First-principles data

We ran r²SCAN+rVV10 on CeLi2NdSe4 (space group P2/m) and found that its me* is 0.53 m₀. When MgMnO8P2Sr (space group P-1) is calculated with r²SCAN+U, the me* is 0.50 m₀. We ran r²SCAN on AlS4SrY (space group P2_1/m) and found that its me* is 0.58 m₀. When BeCl4Cu2 (space group I-42m) is calculated with PBEsol, the me* is 0.35 m₀. When C18H38N4O7 (space group C2) is calculated with r²SCAN+rVV10, the me* is 8.60 m₀. When BeMg3S3Te (space group R3m) is calculated with GAM, the me* is 0.35 m₀. We ran r²SCAN+rVV10 on CaPo4Y2 (space group P2/m) and found that its me* is 0.37 m₀. We ran optB88-vdW on filled β-cristobalite-type CsN2Ta (space group Fd-3m) and found that its me* is 0.37 m₀.